Formula; Space group; Case; Functional; Result
Pd(110) contact to monolayer α-In2Se3 (octahedral In down); -; -; r2SCAN+rVV10; "unrelaxed W_sep 1.86 J/m²; sheet-to-surface distance 1.85 Å; work function Φ of the contact 4.80 eV; vacuum-level shift ΔE_vac upon sheet adsorption -0.691 eV"
orthorhombic Nb2AuB2; Cmmm, No. 65; -; r2SCAN meta-GGA; "absorptive part of the interband relative permittivity at 0.5 eV 32; absorptive part of the interband relative permittivity at 0.75 eV 35; absorptive part of the interband relative permittivity at 1 eV 29; absorptive part of the interband relative permittivity at 1.25 eV 27; absorptive part of the interband relative permittivity at 1.5 eV 24; absorptive part of the interband relative permittivity at 2 eV 19"
tetragonal Hf2TiPdN; P4/mmm, No. 123; -; r2SCAN meta-GGA; "unscreened plasma frequency 3.37 eV; Fermi-surface rms average of vF 4.16 ×10⁵ m/s; product of electrical resistivity ρ and carrier mean free path λ 19.5 ×10⁻¹⁶ Ω m²; plasma frequency along the direction where it is lowest 3.35 eV; maximum Drude plasma frequency 3.42 eV; resistivity–mean free path product along the best axis 17.5 ×10⁻¹⁶ Ω m²"
cubic NbIrTiAl; F-43m, No. 216; using the NbIrCuAl cell parameters; HSE06 hybrid DFT; frequency of the lowest Γ-point optical mode (negative values denote imaginary frequencies) 201.5 1/cm